[r2SCAN+rVV10] TiIr3(100) (Pm-3m)/InGa3N4(010) (Cm) [wurtzite (11-20)] interface: shortest nearest-neighbour distance across the interface = 1.91 Å, dipole-induced potential shift at the interface = 0.54 eV
[r²SCAN] orthorhombic La4Ni3Rh in Pmm2, no. 25: average Bader volume per La atom = 23.6 Å^3, average Bader volume per Ni atom = 21.4 Å^3, average Bader volume per Rh atom = 25.2 Å^3
[r2SCAN+rVV10] monoclinic RhSeBr in C2/m, no. 12: electron m* at 5° relative to the c axis = 0.27 m₀, electron effective mass m_e* along the b direction = 0.68 m₀, effective mass of electrons at an angle of 5° to the normal of the (100) plane = 1.2 m₀
[rVV10] tetragonal CoSi4O10 in P4/ncc, no. 130: magnetic moment = 0.2 μB per atom